{"compound": "La3Pd2Pt", "space_group": "Cmmm", "method": "DFT-r2SCAN", "energy above hull (E_hull) [meV atom⁻¹]": 92, "crystal binding energy relative to isolated atoms [eV atom⁻¹]": 5.18, "electronic density of states at the Fermi level N(E_F) [per eV per atom]": 0.76, "bare electronic specific heat coefficient γ [mJ/(mol K²)]": 10.80, "density [g/cm^3]": 9.27, "formation enthalpy with spin-orbit coupling [eV atom⁻¹]": -0.890}
{"compound": "Pd5AuTe", "space_group": "P4/mmm", "method": "DFT-r2SCAN", "energy above hull (E_hull) [meV atom⁻¹]": 3, "crystal binding energy relative to isolated atoms [eV atom⁻¹]": 3.94, "electronic density of states at the Fermi level N(E_F) [per eV per atom]": 0.46, "bare electronic specific heat coefficient γ [mJ/(mol K²)]": 7.70, "density [g/cm^3]": 11.81, "formation enthalpy with spin-orbit coupling [eV atom⁻¹]": -0.191}
{"compound": "Y4Co2Sn5", "space_group": "C2/m", "method": "DFT-r2SCAN", "energy above hull (E_hull) [meV atom⁻¹]": 32, "crystal binding energy relative to isolated atoms [eV atom⁻¹]": 4.45, "electronic density of states at the Fermi level N(E_F) [per eV per atom]": 0.45, "bare electronic specific heat coefficient γ [mJ/(mol K²)]": 11.8, "density [g/cm^3]": 6.84, "formation enthalpy with spin-orbit coupling [eV atom⁻¹]": -0.609}
{"compound": "Sc2MgGa3", "space_group": "Fmmm", "method": "DFT-r2SCAN", "energy above hull (E_hull) [meV atom⁻¹]": 52, "crystal binding energy relative to isolated atoms [eV atom⁻¹]": 3.56, "electronic density of states at the Fermi level N(E_F) [per eV per atom]": 0.46, "bare electronic specific heat coefficient γ [mJ/(mol K²)]": 6.48, "density [g/cm^3]": 4.85}
{"compound": "TiNbMn", "space_group": "I4mm", "method": "DFT-r2SCAN", "energy above hull (E_hull) [meV atom⁻¹]": 68, "crystal binding energy relative to isolated atoms [eV atom⁻¹]": 4.80, "electronic density of states at the Fermi level N(E_F) [per eV per atom]": 0.94, "bare electronic specific heat coefficient γ [mJ/(mol K²)]": 6.66, "density [g/cm^3]": 7.28}
{"compound": "YGeSi", "space_group": "Cmcm", "system": "element: Ge", "method": "r2SCAN, harmonic, at constant volume", "r2SCAN harmonic phonon heat capacity at 298 K [J/(mol K)]": 69.3}
{"compound": "CaIr5Zn7", "space_group": "Imm2", "method": "DFT-r2SCAN", "energy above hull (E_hull) [meV atom⁻¹]": 60, "crystal binding energy relative to isolated atoms [eV atom⁻¹]": 3.99, "electronic density of states at the Fermi level N(E_F) [per eV per atom]": 0.56, "bare electronic specific heat coefficient γ [mJ/(mol K²)]": 17.2, "density [g/cm^3]": 11.89, "formation enthalpy with spin-orbit coupling [eV atom⁻¹]": -0.301}
{"compound": "Y2VIr3", "space_group": "R-3m", "method": "PBEsol+DMFT", "electronic specific heat coefficient [mJ/(mol K²)]": 10.140}
{"compound": "PdNi2InSb", "space_group": "P3m1", "method": "PBEsol+DMFT", "electronic specific heat coefficient [mJ/(mol K²)]": 7.775}
{"compound": "Mg2Pd3Si", "space_group": "R-3m", "method": "DFT-r2SCAN", "energy above hull (E_hull) [meV atom⁻¹]": 8, "crystal binding energy relative to isolated atoms [eV atom⁻¹]": 4.09, "electronic density of states at the Fermi level N(E_F) [per eV per atom]": 0.18, "bare electronic specific heat coefficient γ [mJ/(mol K²)]": 2.52, "density [g/cm^3]": 6.86}
{"compound": "Ti4Nb4Sn3", "space_group": "I4/mmm", "method": "DFT-r2SCAN", "energy above hull (E_hull) [meV atom⁻¹]": 92, "crystal binding energy relative to isolated atoms [eV atom⁻¹]": 5.17, "electronic density of states at the Fermi level N(E_F) [per eV per atom]": 0.94, "bare electronic specific heat coefficient γ [mJ/(mol K²)]": 24.5, "density [g/cm^3]": 7.53, "formation enthalpy with spin-orbit coupling [eV atom⁻¹]": -0.237}
{"compound": "MgTiPd2", "space_group": "Cmmm", "method": "PBEsol+DMFT", "electronic specific heat coefficient [mJ/(mol K²)]": 12.180}
{"compound": "MnRu5Ga4", "space_group": "P4/mmm", "method": "DFT-r2SCAN", "energy above hull (E_hull) [meV atom⁻¹]": 30, "crystal binding energy relative to isolated atoms [eV atom⁻¹]": 4.91, "electronic density of states at the Fermi level N(E_F) [per eV per atom]": 0.64, "bare electronic specific heat coefficient γ [mJ/(mol K²)]": 15.1, "density [g/cm^3]": 10.37}
{"compound": "Ca5YPt6", "space_group": "Cmmm", "method": "DFT-r2SCAN", "energy above hull (E_hull) [meV atom⁻¹]": 27, "crystal binding energy relative to isolated atoms [eV atom⁻¹]": 5.06, "electronic density of states at the Fermi level N(E_F) [per eV per atom]": 0.18, "bare electronic specific heat coefficient γ [mJ/(mol K²)]": 5.2, "density [g/cm^3]": 9.66, "formation enthalpy with spin-orbit coupling [eV atom⁻¹]": -0.949}
{"compound": "Lu5Rh3", "space_group": "P63/mcm", "method": "DFT-r2SCAN", "energy above hull (E_hull) [meV atom⁻¹]": 26, "crystal binding energy relative to isolated atoms [eV atom⁻¹]": 5.54, "electronic density of states at the Fermi level N(E_F) [per eV per atom]": 0.60, "bare electronic specific heat coefficient γ [mJ/(mol K²)]": 11.28, "density [g/cm^3]": 11.43}
{"compound": "PtCuAl2", "space_group": "Fm-3m", "method": "PET-OMAD-S (machine-learned potential)", "lowest q = 0 optical phonon frequency ν_opt (minus sign if imaginary) [cm⁻¹]": 90.33, "orientation-averaged linear thermal expansion coefficient α_L(300 K) [ppm/°C]": 19.08, "heat-capacity-weighted average of the mode Grüneisen parameters at 300 K": 3.109, "isobaric heat capacity C_p at T = 300 K [J/(mol K)]": 97.16, "entropy (298.15 K) [J/(mol K)]": 141.88}
{"compound": "CaMn(BO3)2", "space_group": "R-3", "method": "r2SCAN+U", "phonon contribution to the entropy (T = 50 K) [J/(mol K)]": 4, "phonon contribution to the entropy (T = 100 K) [J/(mol K)]": 23, "phonon contribution to the entropy (T = 200 K) [J/(mol K)]": 78, "phonon contribution to the entropy (T = 298 K) [J/(mol K)]": 132, "phonon contribution to the entropy (T = 600 K) [J/(mol K)]": 260, "phonon contribution to the entropy (T = 1000 K) [J/(mol K)]": 374}
{"compound": "TiTaNi3", "space_group": "C2/m", "method": "DFT-r2SCAN", "energy above hull (E_hull) [meV atom⁻¹]": 77, "crystal binding energy relative to isolated atoms [eV atom⁻¹]": 5.64, "electronic density of states at the Fermi level N(E_F) [per eV per atom]": 0.53, "bare electronic specific heat coefficient γ [mJ/(mol K²)]": 6.25, "density [g/cm^3]": 10.23, "formation enthalpy with spin-orbit coupling [eV atom⁻¹]": -0.321}
{"compound": "Sc2YAlO6", "space_group": "R-3", "method": "DFT-PBEsol", "lowest q = 0 optical phonon frequency ν_opt (minus sign if imaginary) [cm⁻¹]": 149.9, "orientationally averaged electronic relative permittivity ε_r,∞": 4.264, "orientation-averaged linear thermal expansion coefficient α_L(300 K) [ppm/°C]": 5.670, "heat-capacity-weighted average of the mode Grüneisen parameters at 300 K": 0.955, "isobaric heat capacity C_p at T = 300 K [J/(mol K)]": 190.3, "entropy (298.15 K) [J/(mol K)]": 163.1}
{"compound": "carbon dioxide (CO2)", "space_group": "P4_2/mnm", "method": "r2SCAN+rVV10, harmonic", "remark": "relaxed again to a volume 8% smaller than its try's", "upper edge divided by lower edge of the lowest-frequency gap in the r2SCAN phonon spectrum (set to 1 without a gap)": 3.46, "r2SCAN zero-point vibrational energy [meV atom⁻¹]": 115.5, "r²SCAN-calculated S_vib at 298 K [J/(mol K)]": 75.9}
{"compound": "amorphous Si14Sb15Se71 (at.%)", "method": "r2SCAN+rVV10", "remark": "a learned potential made the glass", "phonon entropy S_ph (T = 300 K) [k_B per atom]": 4.88, "phonon zero-point energy [meV atom⁻¹]": 29.9}
{"compound": "MgPdAgGa", "space_group": "F-43m", "method": "DFT-r2SCAN", "energy above hull (E_hull) [meV atom⁻¹]": 40, "crystal binding energy relative to isolated atoms [eV atom⁻¹]": 3.29, "electronic density of states at the Fermi level N(E_F) [per eV per atom]": 0.29, "bare electronic specific heat coefficient γ [mJ/(mol K²)]": 2.76, "density [g/cm^3]": 8.09}
{"compound": "mu-Ta7Fe6", "method": "PBEsol+DMFT", "electronic specific heat coefficient [mJ/(mol K²)]": 84.46}
{"compound": "BaCoSi", "space_group": "P4/nmm", "method": "PBEsol+DMFT", "electronic specific heat coefficient [mJ/(mol K²)]": 6.123}
{"compound": "CrB-type yttrium monosilicide (YSi)", "space_group": "Cmcm", "method": "a learned potential, quasi-harmonic to first order, at constant pressure, without any electrons' part, on a structure that the potential relaxed and DFT didn't", "heat capacity at constant pressure at 300 K by a learned potential [J/(mol K)]": 46.0}
{"compound": "Ti4AgGa5", "space_group": "P4/mmm", "method": "DFT-r2SCAN", "energy above hull (E_hull) [meV atom⁻¹]": 53, "crystal binding energy relative to isolated atoms [eV atom⁻¹]": 3.99, "electronic density of states at the Fermi level N(E_F) [per eV per atom]": 0.55, "bare electronic specific heat coefficient γ [mJ/(mol K²)]": 12.9, "density [g/cm^3]": 6.88}
{"compound": "CoNiP", "space_group": "P4/nmm", "method": "PBEsol+DMFT", "electronic specific heat coefficient [mJ/(mol K²)]": 2.457}
{"compound": "SrZnAsF", "space_group": "P4/nmm", "method": "PET-OMAD-S (machine-learned potential)", "lowest q = 0 optical phonon frequency ν_opt (minus sign if imaginary) [cm⁻¹]": 72.65, "orientation-averaged linear thermal expansion coefficient α_L(300 K) [ppm/°C]": 20.80, "heat-capacity-weighted average of the mode Grüneisen parameters at 300 K": 1.646, "isobaric heat capacity C_p at T = 300 K [J/(mol K)]": 97.12, "entropy (298.15 K) [J/(mol K)]": 139.08}
{"compound": "KSbTeSe", "space_group": "P21/m", "method": "a learned potential, harmonic, on a structure that the potential relaxed and DFT didn't", "MLIP ratio of the top to the bottom of the first phonon gap (1 if gapless)": 1.23, "MLIP zero-point energy E_ZPE [meV atom⁻¹]": 20.5, "vibrational entropy at 298 K from a machine-learning potential [J/(mol K)]": 179.2}
{"compound": "Ca3Mg3InGa2", "space_group": "P-62m", "method": "DFT-r2SCAN", "energy above hull (E_hull) [meV atom⁻¹]": 14, "crystal binding energy relative to isolated atoms [eV atom⁻¹]": 2.55, "electronic density of states at the Fermi level N(E_F) [per eV per atom]": 0.50, "bare electronic specific heat coefficient γ [mJ/(mol K²)]": 10.71, "density [g/cm^3]": 3.27}
{"compound": "ScMg2Au4Zn", "space_group": "R-3m", "method": "DFT-r2SCAN", "energy above hull (E_hull) [meV atom⁻¹]": 64, "crystal binding energy relative to isolated atoms [eV atom⁻¹]": 3.40, "electronic density of states at the Fermi level N(E_F) [per eV per atom]": 0.41, "bare electronic specific heat coefficient γ [mJ/(mol K²)]": 7.76, "density [g/cm^3]": 11.21, "formation enthalpy with spin-orbit coupling [eV atom⁻¹]": -0.589}
{"compound": "RhPt", "space_group": "R-3m", "method": "DFT-r2SCAN", "energy above hull (E_hull) [meV atom⁻¹]": 26, "crystal binding energy relative to isolated atoms [eV atom⁻¹]": 5.56, "electronic density of states at the Fermi level N(E_F) [per eV per atom]": 1.64, "bare electronic specific heat coefficient γ [mJ/(mol K²)]": 7.74, "density [g/cm^3]": 17.05, "formation enthalpy with spin-orbit coupling [eV atom⁻¹]": -0.013}